Task: estimate the r²SCAN result for hcp Al (P63/mmc).
Answer: cell volume V (2 atoms) 32.06 Å³ and volume per atom 16.03 Å³

Task: estimate the PBEsol result for Cu3Mg3P4 (P-43m).
Answer: unit cell volume 174.8 Å³ and number of atoms in the cell 10

Q: What does PET-MAD-S 1.6 (machine-learned potential) give for HfNbCN (No. 160)?
A: The unit-cell volume (hexagonal axes) is 138.8 Å³ and the number of formula units Z is 3.

Task: estimate the MACE-MPA-0 (machine-learned potential) result for VCr5 (No. 65).
Answer: conventional cell volume 144.5 Å³ and number of atoms in the cell 12

Q: What does mBEEF give for La3TlIn (No. 44)?
A: The cell volume (Z = 2) is 321.3 Å³.

Q: What does PBEsol give for TiPd5Sb (No. 123)?
A: The volume of the conventional unit cell (Z = 1) is 114.6 Å³.

Task: estimate the rVV10 result for C14H8O2 (P21/c).
Answer: unit cell volume 453.0 Å³, number of atoms in the cell 48 and volume per atom 9.437 Å³

Q: What does PBEsol give for CoNiW2P4 (No. 164)?
A: The conventional cell volume is 104.1 Å³ and the number of atoms in the cell is 8.

Task: estimate the PBEsol result for SnGe2SiO8 (No. 5).
Answer: cell volume 366.9 Å³ and number of formula units Z 2

Q: What does PET-MAD-S 1.6 (machine-learned potential) give for MoS3 (P63)?
A: The conventional cell volume is 160.7 Å³ and the number of formula units Z is 2.

Task: estimate the PBEsol+U result for In6MoO12 (R-3).
Answer: volume of the unit cell (hexagonal axes) 703.4 Å³ and number of atoms in the cell 57

Task: estimate the PBEsol result for Ni2BiSbO8 (No. 44).
Answer: unit cell volume (24 atoms) 264.8 Å³

Task: estimate the revTPSS result for SrLaAu2Sb2 (No. 164).
Answer: unit-cell volume (6 atoms) 162.0 Å³

Task: estimate the PBEsol result for HfZrSbAs (No. 156).
Answer: unit-cell volume (16 atoms) 342.3 Å³

Q: What does HSE06 give for K2TaNbO6 (Fm-3m)?
A: The unit-cell volume is 505.9 Å³ and the number of formula units Z is 4.

Task: estimate the r²SCAN result for Na2LaInF8 (No. 47).
Answer: unit cell volume 162.0 Å³ and number of atoms in the cell 12

Task: estimate the SevenNet-l3i5 (machine-learned potential) result for In3GaSb2As2 (No. 160).
Answer: unit cell volume (hexagonal axes) 1512 Å³ and number of atoms in the cell 48

Task: estimate the PET-OMat-S (machine-learned potential) result for PdCoNi6 (R-3m).
Answer: unit cell volume (hexagonal axes, 24 atoms) 276.2 Å³

Task: estimate the r²SCAN result for CaCrRhP2 (No. 119).
Answer: unit-cell volume (10 atoms) 159.0 Å³

Task: estimate the SevenNet-l3i5 (machine-learned potential) result for WTi5C6 (No. 12).
Answer: unit-cell volume 246.5 Å³ and number of atoms in the cell 24

Q: What does r²SCAN give for La3Pd (No. 62)?
A: The cell volume V (Z = 4) is 515.7 Å³.

Task: estimate the r²SCAN result for TiTaCo3Ga (P3m1).
Answer: conventional cell volume 78.48 Å³ and number of formula units Z 1

Task: estimate the r2SCAN+U result for KSrCeCl6 (No. 163).
Answer: cell volume V (18 atoms) 620.8 Å³

Q: What does r²SCAN give for Hg4Zn4SeSTe6 (P1)?
A: The conventional cell volume is 479.6 Å³ and the number of atoms in the cell is 16.